DFT results

crystal & space group & method & volume [Å³/atom] \\
\hline
orthorhombic Mn3PtZn & No. 19 & r2SCAN & 15.0 \\
B20 PtAl & P213 & PBE & 14.8 \\